First-principles data

crystal; method; result
LaIn0.25Lu0.75O3/LaScO3 heterojunction on a (001) LaScO3 substrate; a dielectric-dependent hybrid+SOC; "hole barrier from the first layer into the second 0.393 eV; computed first layer's gap 6.059 eV; computed second layer's gap 6.168 eV"
SrZr0.75Sn0.25O3/LaScO3 on KNbO3(001); a dielectric-dependent hybrid+SOC; "hole barrier from the first layer into the second -0.635 eV; computed first layer's gap 6.437 eV; computed second layer's gap 6.197 eV"
Sr0.5Pb0.5TiO3/PbSnO3 heterojunction on a (001) KTaO3 substrate; a dielectric-dependent hybrid+SOC; "hole barrier from the first layer into the second 0.467 eV; computed first layer's gap 2.618 eV; computed second layer's gap 3.183 eV"
In0.875Al0.125P0.3125Sb0.6875/ZnCdTe (Zn fraction 0.8125) heterojunction on a (110) CdSe0.5Te0.5 substrate; HSE06+SOC; "hole barrier from the first layer into the second 0.455 eV; computed second layer's gap 1.508 eV"